r²SCAN+U run on CaMnGe2O6 (C2/c) finished: surface V_O formation energy = 3.13 eV
r²SCAN run on O₄PrTa (P2₁/c) finished: surface V_O formation energy = 6.38 eV